## ScI2 (No. 225)
PET-OMat-S (machine-learned potential) results
unit cell volume (Z = 4): 409.1 Å³

## skippenite (Bi2TeSe2) (No. 166)
r2SCAN results
cell volume V (hexagonal axes, 15 atoms): 483.6 Å³
volume per atom: 32.24 Å³

## LiBaP (No. 189)
PBE+D3(BJ) results
unit-cell volume: 225.3 Å³
number of formula units Z: 3

## Mg2InB2 (No. 194)
r2SCAN results
cell volume V: 145.0 Å³
number of atoms in the cell: 10

## wurtzite MgS (P63mc)
PET-OMAD-S (machine-learned potential) results
volume of the unit cell (4 atoms): 90.14 Å³

## MgCdHg3Te5 (No. 44)
PBEsol results
cell volume V: 684.2 Å³
number of atoms in the cell: 20

## LiNb3O8 (No. 14)
r²SCAN+D3 results
unit-cell volume (Z = 4): 543.4 Å³

## Ti3NbMo2Al4 (P1)
PET-OMAD-S (machine-learned potential) results
unit cell volume: 157.1 Å³
number of formula units Z: 1

## KCaBi (P4/nmm)
r2SCAN results
cell volume V: 245.2 Å³
number of formula units Z: 2

## LiCoPtO4 (No. 74)
PBE+U results
unit cell volume (28 atoms): 295.7 Å³

## GaBAsSb (P3m1)
PET-MAD-S 1.6 (machine-learned potential) results
remark: doubtful: it relaxed to a cell whose proportions differ from the given one's by over 8%
volume of the conventional unit cell: 84.28 Å³
number of formula units Z: 1
volume per atom: 21.07 Å³

## ZrTi3O8 (No. 8)
rigid-ion Morse (force field) results
cell volume V: 309.2 Å³
number of atoms in the cell: 24

## CaBe2PAs (No. 107)
TM results
unit cell volume (Z = 2): 161.0 Å³

## Ba3Zn2Sn4 (No. 12)
r2SCAN results
unit cell volume: 591.3 Å³
number of atoms in the cell: 18

## CuZnSn2O6 (R3)
MACE-MPA-0 (machine-learned potential) results
cell volume V (hexagonal axes): 355.1 Å³
number of atoms in the cell: 30
volume per atom: 11.84 Å³

## B2 MnNi (No. 221)
PBE results
remark: not the ground state
volume of the conventional unit cell (Z = 1): 24.29 Å³
volume per atom: 12.14 Å³